Calculated properties

Formula  Symmetry  Method  Remark  Result
Zr2SrBaO6  I-42m, no. 121  AM05  -  volume of the conventional unit cell 284.5 Å³; number of atoms in the cell 20
Zn3P2S8  P-4n2, no. 118  DFT-r2SCAN  -  conventional cell volume (26 atoms) 558.2 Å³
Co2Ag2Cu3  C2/m  EAM (force field)  doubtful: it relaxed to a cell whose proportions differ from the given one's by over 8%  cell volume V (14 atoms) 189.1 Å³; volume per atom 13.51 Å³
TiNiSb  F-43m  DFT-r2SCAN  -  unit cell volume (12 atoms) 207.1 Å³
Ir2Si  P-62m, no. 189  DFT-r2SCAN  -  unit cell volume (9 atoms) 125.8 Å³; volume per atom 13.98 Å³
AlHg2KS4  I222, no. 23  DFT-PBEsol  -  volume of the unit cell 404.1 Å³; number of formula units Z 2
AuFeO2  R-3m  DFT-r2SCAN  -  volume of the conventional unit cell (hexagonal axes) 148.8 Å³; number of atoms in the cell 12; volume per atom 12.40 Å³
VCrCsCl6  P312, no. 149  DFT-HSE06  -  cell volume V 274.0 Å³; number of formula units Z 1; volume per atom 30.45 Å³
GeSb2S4  R-3m  r2SCAN+rVV10  -  unit cell volume (hexagonal axes) 482.3 Å³; number of formula units Z 3
silver orthoperiodate  R-3c, no. 167  LAK  -  volume of the conventional unit cell (hexagonal axes) 1037 Å³; number of atoms in the cell 72
delta-titanium hydride  Fm-3m, no. 225  DFT-r2SCAN  -  unit cell volume 85.56 Å³; number of atoms in the cell 12
Bi2Sc3S  C2/m, no. 12  DFT-PBEsol  -  unit-cell volume (12 atoms) 276.4 Å³; volume per atom 23.03 Å³